DFT results

Within r2SCAN, tetragonal ZnPt₂Rh (P4/mmm) is found to have an E_above_hull of 37 meV per atom, an atomization energy per atom of 4.88 eV per atom, a density of states at the Fermi level of 0.71 per eV per atom, a band-structure Sommerfeld coefficient γ_band of 6.72 mJ/(mol K²), a D_calc of 16.09 g/cm^3 and a formation energy per atom including spin-orbit coupling of -0.297 eV per atom.
Within r2SCAN, Sc4InC2S (P-6m2) is found to have an E_above_hull of 12 meV per atom, an atomization energy per atom of 5.69 eV per atom, a density of states at the Fermi level of 0.18 per eV per atom, a band-structure Sommerfeld coefficient γ_band of 3.44 mJ/(mol K²) and a D_calc of 4.27 g/cm^3.
monoclinic NiY₄Sb (P2₁/m) was studied in r2SCAN, where its E_above_hull equals 69 meV per atom, its atomization energy per atom equals 4.51 eV per atom, its density of states at the Fermi level equals 0.60 per eV per atom, its band-structure Sommerfeld coefficient γ_band equals 8.46 mJ/(mol K²), its D_calc equals 5.50 g/cm^3 and its formation energy per atom including spin-orbit coupling equals -0.565 eV per atom.
Tl8HgS4 (R-3m) was studied in r2SCAN+rVV10, where its E_above_hull equals 61 meV per atom, its atomization energy per atom equals 2.78 eV per atom, its density of states at the Fermi level equals 0.005 per eV per atom, its band-structure Sommerfeld coefficient γ_band equals 0.16 mJ/(mol K²), its D_calc equals 7.94 g/cm^3 and its formation energy per atom including spin-orbit coupling equals -0.260 eV per atom.